formula, symmetry, method, remark, result
rock-salt BaO, -, DFT-PBEsol, -, unit-cell volume (Z = 4) 165.4 Å³; volume per atom 20.68 Å³
ZrRu₆Si₄, P-6m2, DFT-HSE06, -, volume of the unit cell 153.4 Å³; number of formula units Z 1; volume per atom 13.94 Å³
CaGaN, P4/mmm, DFT-PBEsol, -, conventional cell volume (3 atoms) 48.16 Å³
ZrCo₃Ge₃, C2/m, DFT-r2SCAN, -, volume of the unit cell (14 atoms) 213.8 Å³
NiPb2, Pnnm, PET-OMat-S (machine-learned potential), -, unit-cell volume 144.8 Å³; number of formula units Z 2
γ-InSe, R3m, DFT (LDA), -, "unit-cell volume (hexagonal axes, Z = 6) 338.5 Å³"
HfTaSi₂O₈, C2/m, r2SCAN+D3(BJ), -, unit cell volume 292.4 Å³; number of formula units Z 2
Mg₂Zn, P-62m, PET-OMat-S (machine-learned potential), -, volume of the conventional unit cell (6 atoms) 118.0 Å³; volume per atom 19.66 Å³
Sr₂In, I4/mmm, DFT-r2SCAN, -, conventional cell volume 245.7 Å³; number of formula units Z 2
Ca₂SnSiP₄, I-4, DFT-PBEsol, -, unit cell volume 371.1 Å³; number of atoms in the cell 16
NaSnP, P4/nmm, MACE-MPA-0 (machine-learned potential), -, unit cell volume (Z = 2) 166.1 Å³; volume per atom 27.68 Å³
ordered CdS₀.₅Se₀.₅, P4/nmm, r2SCAN+rVV10, -, unit cell volume (8 atoms) 170.7 Å³
FrFeF₆, R-3m, DFT-PBEsol, doubtful: two programs disagree under PBEsol, cell volume (hexagonal axes) 433.2 Å³; number of formula units Z 3; volume per atom 18.05 Å³
Pb₅SSe₂Te₂, Imm2, MACE-MPA-0 (machine-learned potential), -, unit cell volume 635.9 Å³; number of formula units Z 2
Hf₂ZrNbN₄, R-3m, r2SCAN+D3(BJ), -, "unit cell volume (hexagonal axes, Z = 3) 273.6 Å³; volume per atom 11.40 Å³"
TiZrN₂, P-6m2, LAK, -, volume of the unit cell 44.43 Å³; number of formula units Z 1
ZrSi2, Cmcm, DFT-PBEsol, -, cell volume V (12 atoms) 196.0 Å³
Bi2Re3O12, Aea2, DFT-r2SCAN, -, cell volume 892.2 Å³; number of atoms in the cell 68
NiCo₆Al, P4/mmm, DFT (LDA), -, volume of the conventional unit cell (8 atoms) 82.36 Å³; volume per atom 10.29 Å³
Sc₃AlN₄, Pm-3m, DFT (LDA), -, cell volume V 82.15 Å³; number of formula units Z 1
CaY₂Al₆, P6/mmm, DFT-r2SCAN, -, unit cell volume 193.0 Å³; number of atoms in the cell 9
Hf₂SnO₆, Immm, DFT-PBE, -, cell volume 199.0 Å³; number of formula units Z 2
CsHoZnSe3, Cmcm, r2SCAN+rVV10, -, unit-cell volume 702.7 Å³; number of atoms in the cell 24; volume per atom 29.28 Å³
La2Se3, P-3m1, DFT-PBEsol, -, cell volume 144.3 Å³; number of atoms in the cell 5